DFT results

crystal; space group; functional; result
Mg2NiIn; P63/mmc; r²SCAN; "interband contribution to ε2 at 3 eV 15; interband contribution to ε2 at 5 eV 4.6"
V-Mo-Pt compound V2MoPt; P4/mmm; r²SCAN; "interband contribution to ε2 at 3 eV 22; interband contribution to ε2 at 5 eV 12"
Zr-Ni-Zn compound ZrNiZn2; Pmmn; r²SCAN; "interband contribution to ε2 at 3 eV 11; interband contribution to ε2 at 5 eV 9.1"
CaLaPt2P2 (calcium lanthanum platinum phosphide); P-3m1; r²SCAN; "interband contribution to ε2 at 3 eV 8.5; interband contribution to ε2 at 5 eV 7.7"
Sc6GeP2S3; C2/m; r²SCAN; "interband contribution to ε2 at 3 eV 8.0; interband contribution to ε2 at 5 eV 7.1"
Sc3AgS (scandium silver sulfide); Pnma; r²SCAN; "interband contribution to ε2 at 3 eV 8.4; interband contribution to ε2 at 5 eV 6.7"
Ag2AsS3; Imm2; r²SCAN; "interband contribution to ε2 at 0.5 eV 5.7; interband contribution to ε2 at 0.75 eV 6.1; interband contribution to ε2 at 1 eV 3.3; interband contribution to ε2 at 1.25 eV 2.2; interband contribution to ε2 at 1.5 eV 1.9; interband contribution to ε2 at 2 eV 2.3"
Li1 S3 Te1 Tl1; Cmcm; r²SCAN; "interband contribution to ε2 at 0.5 eV 7.2; interband contribution to ε2 at 0.75 eV 4.5; interband contribution to ε2 at 1 eV 3.9; interband contribution to ε2 at 1.25 eV 3.8; interband contribution to ε2 at 1.5 eV 3.6; interband contribution to ε2 at 2 eV 7.8"
BaPd5P2 (barium palladium phosphide); Immm; r²SCAN; "interband contribution to ε2 at 0.5 eV 51; interband contribution to ε2 at 0.75 eV 30; interband contribution to ε2 at 1 eV 17; interband contribution to ε2 at 1.25 eV 13; interband contribution to ε2 at 1.5 eV 11; interband contribution to ε2 at 2 eV 11"
La3Pd2Ge3 (lanthanum palladium germanide); Cmcm; r²SCAN; "interband contribution to ε2 at 3 eV 12; interband contribution to ε2 at 5 eV 8.9"
TaNbNiP (tantalum niobium nickel phosphide); P21/m; r²SCAN; "interband contribution to ε2 at 0.5 eV 39; interband contribution to ε2 at 0.75 eV 32; interband contribution to ε2 at 1 eV 30; interband contribution to ε2 at 1.25 eV 29; interband contribution to ε2 at 1.5 eV 29; interband contribution to ε2 at 2 eV 23"
YbNi2H6 (ytterbium nickel hydride); P6/mmm; r²SCAN; "interband contribution to ε2 at 0.5 eV 32; interband contribution to ε2 at 0.75 eV 12; interband contribution to ε2 at 1 eV 9.5; interband contribution to ε2 at 1.25 eV 7.2; interband contribution to ε2 at 1.5 eV 5.5; interband contribution to ε2 at 2 eV 4.0"
Mg-Ir-Zn compound Mg2IrZn; Cmcm; r²SCAN; "interband contribution to ε2 at 3 eV 13; interband contribution to ε2 at 5 eV 5.2"
Sc-Ni-Bi compound ScNi4Bi; F-43m; r²SCAN; "interband contribution to ε2 at 3 eV 16; interband contribution to ε2 at 5 eV 9.7"
TmRh3C (thulium rhodium carbide); Pm-3m; r²SCAN; "interband contribution to ε2 at 3 eV 16; interband contribution to ε2 at 5 eV 12"
Y-Ni-Zn compound YNi4Zn2; I4/mmm; r²SCAN; "interband contribution to ε2 at 0.5 eV 64; interband contribution to ε2 at 0.75 eV 53; interband contribution to ε2 at 1 eV 46; interband contribution to ε2 at 1.25 eV 38; interband contribution to ε2 at 1.5 eV 31; interband contribution to ε2 at 2 eV 22"